First-principles data

## EuBrCl (#62)
r2SCAN+U, with Eu²⁺ and U = 5 eV results
energy position of the first unoccupied 4f state from r²SCAN+U: 11.5 eV
position of the highest occupied 4f level (r2SCAN+U): 1.1 eV

## ZrRuTe (F-43m)
r2SCAN results
net spin moment: 0.00 Bohr magnetons per atom

## PNH3Cl3 (#11), treated as non-magnetic
r2SCAN+D4 results
density: 1.95 g/cm3

## zinc-blende beryllium sulfide, under an applied pressure of 3 GPa
PBEsol results
cell length a: 4.790 Å
density: 2.482 g/cm3
mean nearest-neighbour distance: 2.074 Å
smallest first-neighbour distance of beryllium: 2.074 Å
distance from beryllium to the furthest atom in its first coordination sphere: 2.074 Å
volumetric strain: -2.868 %
lab value: BeS (ZnS type, F-43m) at ambient pressure: density 2.36 g/cm³; BeS (sphalerite, F-43m) at ambient pressure: a = 4.865 Å (298 K)